Calculated properties

Crystal & Space group & Case & Functional & Remark & Result \\
\hline
double perovskite LiPr$_{2}$OsO$_{6}$ & - & at 600 K & r²SCAN & - & lattice component of thermal conductivity (κ$_{l}$) 2.0 W/(m·K); k$_{L}$ (no isotope scattering) 2.0 W/(m·K); phonon thermal conductivity κ$_{ph}$ in grains of size 100 nm 1.7 W/(m·K); lattice thermal diffusivity 0.64 mm²/s; constant-volume volumetric heat capacity ρc_v 3.16 MJ/(m³ K); heat-capacity-weighted anharmonic phonon linewidth as a percentage of frequency 7.8 \\
WC-type NbN & #187 & electrons in the conduction band & HSE06+SOC & - & maximum PF/τ at 300 K 1.7 ×10¹⁰ W/(m K² s); maximum PF/τ at 600 K 6.4 ×10¹⁰ W/(m K² s); maximum PF/τ at 900 K 12 ×10¹⁰ W/(m K² s) \\
NbB (001)/MoGe$_{2}$ (100) stack & - & - & r2SCAN+rVV10 & - & W$_{sep}$ 3.90 J m⁻²; shortest interatomic distance across the interface 2.20 Å; interfacial contact potential -1.41 eV \\
V$_{6}$Cr$_{5}$Tl & #71 & - & PBEsol & without LO-TO splitting & highest Γ-point phonon frequency 328 cm^-1 \\
Ni$_{2}$Pd$_{2}$H & #123 & - & PBEsol & - & mean atomic volume 11 Å³/atom \\
C$_{18}$H$_{13}$ClN$_{2}$O & #2 & - & r2SCAN+rVV10 & - & EFG tensor eigenvalue V$_{zz}$ for O 14.5 ×10²¹ V/m²; O quadrupolar asymmetry parameter η$_{Q}$ 0.34; size of the O NMR quadrupolar coupling C$_{Q}$ 8.95 MHz; maximum oxygen nuclear quadrupole resonance (NQR) frequency 2.63 MHz; EFG tensor eigenvalue V$_{zz}$ for Cl 35.0 ×10²¹ V/m²; Cl quadrupolar asymmetry parameter η$_{Q}$ 0.11 \\
La2GeS & R-3m & - & r2SCAN+rVV10 & - & theoretical E$_{g}$ 0.0 eV \\
GaSb & - & O$_\text{i}$ diffusion, q=0 & r²SCAN & - & E$_{m}$ (3D) 1.33 eV \\
Ni$_{3}$PdO & #221 & - & r2SCAN+SOC & - & Ni orbital moment for magnetization along the a axis 0.045 μ_B; Pd orbital moment for magnetization along the a axis 0.028 μ_B \\
AgGaSiSe4 & I-4 & Ga vacancy & r2SCAN+rVV10 with HSE06 band edges & further charges may be stable & (2+/+) charge transition level above the VBM 0.26 eV; (2+/+) charge transition level below the CBM 2.38 eV; (+/-) charge transition level above the VBM 0.40 eV; (+/-) charge transition level below the CBM 2.24 eV; (2-/3-) charge transition level above the VBM 1.58 eV; (2-/3-) charge transition level below the CBM 1.07 eV \\
C$_{6}$H$_{8}$MnO$_{4}$S$_{2}$ & #18 & - & r2SCAN+rVV10 & - & magnetic moment per atom 0.0 μB per atom \\
BaLaAgSe2S & Cmcm & (011) surface, ending in Ag over Se, from the bulk band edges & HSE06 & - & E$_{vac}$ − E$_{CBM}$ 3.6 eV \\